* Sn3Te4 (C2/m), at 4.5 GPa: r2SCAN volume 30 Å³/atom
* Pt8Cu2Al (C2/m): r2SCAN resistivity × MFP, worst axis 19.4 ×10⁻¹⁶ Ω m²